First-principles data

| crystal | space group | case | theory | result | measured |
|---|---|---|---|---|---|
| Ge1 Si1 Sn2 | #156 | Si-site Ga (next to 1 Ge and 3 Sn), sublattice concentration 1/8 | r2SCAN | a-axis length 4.264 Å; c 14.24 Å; doped-site bond distance d_avg, averaged over the 4 nearest neighbours 2.561 Å; relative change in volume per atom 0.082 % | - |
| wurtzite GaN | P63mc | - | PBEsol | a-axis length 3.183 Å; c 5.186 Å; crystal density 6.112 g/cm3; average nearest-neighbor distance ⟨dNN⟩ 1.946 Å; shortest center-to-vertex distance in the N coordination polyhedron 1.946 Å; maximum first-shell N–neighbour separation r_max 1.953 Å | a = 3.189, c = 5.185 Å (300 K), density = 6.0865 g/cm³ (wurtzite, 300 K, X-ray density) |
| In4AlP5 | R3m | - | PBEsol | a-axis length 4.098 Å; c 50.22 Å; crystal density 4.372 g/cm3; average nearest-neighbor distance ⟨dNN⟩ 2.486 Å; shortest interatomic distance 2.359 Å | - |
| Mo1 S1 Te1 | - | 2D sheet, 2L, θ = 180°, S-over-hollow registry | PBE+D3(BJ) | a-axis length 3.322 Å; average nearest-neighbor distance ⟨dNN⟩ 2.516 Å; height difference Δz between the highest and lowest atoms 9.877 Å; vertical separation of the two layer centers 6.491 Å | - |
| Hf2ZrSe5Te | P3m1 | Bi substituting for Te, 1 in 4 | PBE+D3(BJ) | a-axis length 3.722 Å; c 18.62 Å; doped-site bond distance d_avg, averaged over the 3 nearest neighbours 3.072 Å; relative change in volume per atom -0.333 % | - |
| WMoS4 | P-6m2 | - | rev-vdW-DF2 | a-axis length 3.169 Å; c 12.37 Å; crystal density 6.298 g/cm3; average nearest-neighbor distance ⟨dNN⟩ 2.413 Å | - |
| indium phosphide (InP) | - | - | PBEsol | a-axis length 5.879 Å; crystal density 4.766 g/cm3; average nearest-neighbor distance ⟨dNN⟩ 2.546 Å; In–neighbour distance averaged over the 4 closest atoms 2.546 Å | a = 5.87 Å (cubic, single crystal), density = 4.78 g/cm³ (zincblende) |
| As2 B1 Ga1 | #160 | +3% [0001] uniaxial strain | PBEsol | a-axis length 3.669 Å; c 19.03 Å; crystal density 5.172 g/cm3; average nearest-neighbor distance ⟨dNN⟩ 2.197 Å; shortest center-to-vertex distance in the B coordination polyhedron 2.097 Å; maximum first-shell B–neighbour separation r_max 2.222 Å | - |